Computed values

| Crystal | Symmetry | Method | Result |
|---|---|---|---|
| Sn2TeSe | P4/mmm | DFT-r2SCAN | cell volume V 119.2 Å³; number of formula units Z 1 |
| marcasite FeTe2 | Pnnm | AM05 | cell volume V (6 atoms) 121.6 Å³; volume per atom 20.26 Å³ |
| ordered Ga0.5Al0.5P | R-3m | DFT-HSE06 | cell volume V (hexagonal axes) 499.9 Å³; number of atoms in the cell 24 |
| Li2AuPSe4 | I-42m | DFT-r2SCAN | cell volume V (16 atoms) 367.6 Å³; volume per atom 22.97 Å³ |